First-principles data

r2SCAN run on FeCrSiB amorphous alloy (atomic ratio Fe:Cr:Si:B = 59:25:5:11) (remark: a learned potential made the glass) finished: cv (harmonic, 100 K) = 0.244 kJ/(kg K), cv (harmonic, 150 K) = 0.343 kJ/(kg K), cv (harmonic, 200 K) = 0.399 kJ/(kg K), cv (harmonic, 250 K) = 0.433 kJ/(kg K), cv (harmonic, 300 K) = 0.454 kJ/(kg K), cv (harmonic, 400 K) = 0.477 kJ/(kg K)